First-principles data

When Fe2 Sn1 Ti1 (space group P4/mmm) is calculated with DFT-r2SCAN, the imaginary part of the interband dielectric function at 3 eV is 15 and the imaginary part of the interband dielectric function at 5 eV is 6.4.
We ran HSE06+SOC on hole carriers in In1 Se2 (space group C2/m) and found that its absolute Seebeck coefficient S(T = 300 K) at doping level N = 1e+18 cm⁻³ is 525 μV/K, its absolute Seebeck coefficient S(T = 300 K) at doping level N = 1e+19 cm⁻³ is 328 μV/K, its absolute Seebeck coefficient S(T = 300 K) at doping level N = 1e+20 cm⁻³ is 145 μV/K and its absolute Seebeck coefficient S(T = 300 K) at doping level N = 1e+21 cm⁻³ is 30 μV/K.
When Ag3 Ir2 Li1 O6 (space group C2/m) is calculated with DFT-r2SCAN, the average Bader volume of Li is 3.1 Å^3, the average Bader volume of Ag is 18.8 Å^3, the average Bader volume of Ir is 12.1 Å^3 and the average Bader volume of O is 11.4 Å^3.
When iodine dioxide (space group P2_1/c) is calculated with r2SCAN+rVV10 and r2SCAN, the Froehlich coupling parameter of the electron polaron is 2.65, the electron-polaron binding energy Eb is 117 meV, the conduction-band polaron mass is 1.9 m_0, the valence-band Fröhlich constant is 2.48, the Eb (hole polaron) is 109 meV and the m* (hole polaron) is 1.6 m_0.